Calculated properties

| crystal | functional | interface energy [J/m²] |
|---|---|---|
| VNi3/H-terminated diamond(001) interface | DFT (r2SCAN) | 2.45 |
| NiSi2/Si(110) interface, with Sb segregation | DFT (r2SCAN) | 1.01 |
| MoNi3/GaN(0001) interface | DFT (r2SCAN) | 1.97 |
| RuB2/α-Ga2O3(11-20) interface | DFT (r2SCAN) | 0.95 |
| PtSi on Si(001), with segregated Te | DFT (r2SCAN) | 0.83 |
| Ca5Si3/Si(001) interface, with P segregation | DFT (r2SCAN) | -0.16 |
| NbB/Ga2AsP(001) interface | DFT (r2SCAN) | 1.60 |
| Ni4B3/ZnS(001) interface | DFT (r2SCAN) | 1.58 |
| ErSi/AlGaN2(10-10) interface | DFT (r2SCAN) | 0.56 |
| CoAl/InGaP2(001) interface | DFT (r2SCAN) | 1.11 |
| Pd3B/4H-SiC(000-1) interface | DFT (r2SCAN) | 1.19 |
| CaMg2/AlGaN2(000-1) interface | DFT (r2SCAN) | 0.36 |
| Mo3Ge on Ge(001) | DFT (r2SCAN) | 1.11 |
| Cd/CdTe(110) interface | DFT (r2SCAN) | 0.54 |
| TiSi/InGaP2(001) interface | DFT (r2SCAN) | 0.323 |
| AuGa2/Si(111) interface | DFT (r2SCAN) | 0.58 |
| Y5Ge3/In2AsP(110) interface | DFT (r2SCAN) | -1.16 |
| PtSi/Si(111) interface, with Er segregation | DFT (r2SCAN) | 0.20 |
| PdH/ZnO(10-10) interface | DFT (r2SCAN) | 0.69 |
| Hf5Si3 on Si(110), with segregated Pt | DFT (r2SCAN) | 0.35 |
| ScSi/β-Ga2O3(001) interface | DFT (r2SCAN) | -3.07 |
| Sn/CdTe(001) interface | DFT (r2SCAN) | 0.50 |
| V3Sb/ZnO(000-1) interface | DFT (r2SCAN) | -0.32 |
| Ti5Si3/ZnTe(001) interface | DFT (r2SCAN) | 0.97 |